| formula | space group | system | theory | remark | result |
|---|---|---|---|---|---|
| Zn2Cd2Te3Se (11-1) | C2, No. 5 | CdTe-terminated, with ZnTe beneath, from the bulk band edges | DFT-HSE06 | - | CBM depth below vacuum 4.0 eV |
| Ga3BaLiN4 | P4_2/m, No. 84 | - | r²SCAN+U, at the ground state's structure | - | estimated energy of the trivalent cerium 5d state below the bottom of the conduction band 0.58 eV |
| RhSbS | P213 | - | DFT-r2SCAN | - | calculated band gap E_g 1.1 eV |
| Li2MgTiO4 | Pc | - | DFT-r2SCAN | - | bulk modulus 79 GPa |
| Ge44Se27Te18In11 glass | - | - | r²SCAN+rVV10 | a learned potential made the glass; its conductivities tend to be high | Cahill minimum lattice thermal conductivity at room temperature 0.36 W/m·K; Cahill-Pohl minimum thermal conductivity at high temperature 0.37 W/m·K; longitudinal elastic wave speed 2.92 km/s; shear wave velocity 1.60 km/s |
| Zn4HfSr | P6/mmm, No. 191 | - | DFT-r2SCAN | - | modulus of elasticity in shear 43.9 GPa; tensile modulus 108 GPa; Poisson's ratio 0.23; density 7.14 g/cm³; bulk modulus (K) 66.0 GPa; universal anisotropy factor A_U 0.79 |
| ScHf2Co4Si4 | Immm | - | DFT-r2SCAN | - | magnetic polarization J 0.12 T; spin polarization at E_F -4 % |
| CuC2S2O6F6 | P-1 | (111) surface, ending in CS over OF | r²SCAN+rVV10 | - | surface formation energy 0.1 J m⁻² |